DFT results

| Compound | Symmetry | System | Theory | Remark | Result |
|---|---|---|---|---|---|
| KNa2BaFeTi3Si4O18 | P1 | - | r2SCAN+U | - | volume per atom 12.7 A^3/atom |
| La2Rh4SnGe3 | P-4m2 | - | r²SCAN | - | zz component of the La electric-field-gradient tensor in its principal axis system 5.84 ×10²¹ V/m²; EFG asymmetry (La) 0.26; modulus of the lanthanum nuclear quadrupole coupling e²Qq/h 29.1 MHz; highest La NQR frequency 6.19 MHz; zz component of the Sn electric-field-gradient tensor in its principal axis system -14.2 ×10²¹ V/m²; EFG asymmetry (Sn) 0.00 |
| tetragonal CaIrSiN | P4/nmm, tetragonal | - | r²SCAN | - | DOS at the Fermi level 0.14 per eV per atom |
| FeV3(PO4)6 | R3 | - | r2SCAN+U and HSE06 | - | elastic tensor component C11 135 GPa; elastic tensor component C12 11.9 GPa; elastic tensor component C13 45.0 GPa; elastic tensor component C33 89.4 GPa; elastic tensor component C44 43.0 GPa; elastic tensor component C14 -6.0 GPa |
| ScHfNi2Ga4 | Amm2 | - | r²SCAN | - | resistivity–mean free path product along the worst axis 54.4 ×10⁻¹⁶ Ω m² |
| tetragonal Sc6Au4AlIn | I4/mmm, tetragonal | - | r²SCAN | - | formation energy from the elements -0.75 eV per atom |
| monoclinic KFeNbTe3 | P2_1/m, monoclinic | - | r2SCAN+rVV10 | - | volume per atom 27.6 A^3/atom |
| orthorhombic Mg32WPt16Sn15 | Fmm2, orthorhombic | - | r²SCAN | - | formation energy from the elements -0.55 eV per atom |
| tetragonal Mg3In13 | P4/mmm, tetragonal | - | r²SCAN | - | orbital-resolved DOS at EF for In 5s (eV⁻¹ per In atom) 0.12; orbital-resolved DOS at EF for In 5p (eV⁻¹ per In atom) 0.29 |
| BaRh2Zn3 | Cmcm | - | r²SCAN | metallic, and in good metals electrons carry most of the heat | bulk modulus divided by modulus of rigidity 3.47; longitudinal elastic wave velocity (vl) 3.90 km s⁻¹; transverse sound velocity 1.78 km s⁻¹; mean sound velocity vm 2.01 km s⁻¹; Debye temperature TD 223 K; minimum lattice thermal conductivity κ_min 0.58 W/(m K) |
| orthorhombic HfMoFe | Imma, orthorhombic | - | r²SCAN | - | average partial charge on hafnium by Bader partitioning 1.32 e; average partial charge on molybdenum by Bader partitioning -0.74 e; average partial charge on iron by Bader partitioning -0.58 e |
| monoclinic Ti2Te3 | P2_1/m, monoclinic | - | r2SCAN+rVV10 | - | average partial charge on titanium by Bader partitioning 1.40 e; average partial charge on tellurium by Bader partitioning -0.93 e |
| tetragonal Ta4MoIr5 | P4/mmm, tetragonal | - | r²SCAN | - | electronic density of states N(EF) with SO coupling 0.71 per eV per atom |
| trigonal BaZrWO6 | P-31c, trigonal | electrons in the conduction band | HSE06 + SOC | - | max. power factor/τ (T = 300 K) 9.5 ×10¹⁰ W/(m K² s); max. power factor/τ (T = 600 K) 9.4 ×10¹⁰ W/(m K² s); max. power factor/τ (T = 900 K) 8.8 ×10¹⁰ W/(m K² s) |
| orthorhombic Y2Si3Al3 | Pmmm, orthorhombic | - | r²SCAN | - | N(E) within ~0.2 eV of EF 0.379 states/eV per atom |
| InAl2P3 | Cc | P vacancy, site 4a at 0.14 0.09 0.39 | r2SCAN with HSE06 band edges | - | spectral width of the emission at T = 300 K (h⁺ capture, initial q = 0) 0.35 eV |
| ramsayite (Na2Ti2Si2O9) | - | - | r²SCAN | - | DOS effective mass md* of the conduction band 9.6 m0; effective density of states in the conduction band at 300 K 7.4e+20 cm⁻³; energy difference between the first and second conduction bands 0.00 eV; hole eff. mass 7.5 m0; density-of-states mass md* for holes 15 m0; NV (300 K) 1.4e+21 cm⁻³ |
| AuZn(110)/IrAs3(110) interface | - | - | r2SCAN+rVV10 | this method failed a lab check: work of separation | work of separation W_sep 1.71 J m⁻² |
| Ni3C | R-3c | +2% uniaxial strain along [11-20] | HSE | - | volume per atom 9.6 A^3/atom |
| Mg4Hf | I4/mmm | - | r²SCAN | - | spectral width of the hyperbolic regime 0.00 eV; mean interband ε″ (800–2500 nm) 47 |
| tetragonal MgCo2Ga2 | P4/mbm, tetragonal | - | r²SCAN | - | reflectivity at 450 nm 48 %; reflectivity at 550 nm 53 %; reflectivity at 633 nm 56 %; reflectivity at 650 nm 56 % |
| orthorhombic Ba2RhIn | Amm2, orthorhombic | - | r²SCAN | - | volume per atom 36.3 A^3/atom |
| rhombohedral Bi3As | R3m, rhombohedral | - | r2SCAN+rVV10 | - | formation energy from the elements 0.01 eV per atom |
| BaBiO3(111) deposited on InGaSb2(112) [zincblende (110)] | - | - | r2SCAN+rVV10 with HSE06 band edges | - | valence band discontinuity ΔEv (positive if higher in BaBiO3) -1.01 eV; conduction band discontinuity ΔEc (positive if higher in BaBiO3) -0.54 eV |